{"formula": "silver nickel fluoride AgNiF₃", "sg": "Pnma, #62", "xc": "r2SCAN+U", "calculated smallest direct gap [eV]": 2.38}
{"formula": "Cs₄O₅Te", "sg": "I4, #79", "xc": "hybrid DFT (HSE06)", "calculated smallest direct gap [eV]": 3.41, "density [g/cm³]": 5.01, "decomposition energy (negative if stable) [meV per atom]": -63}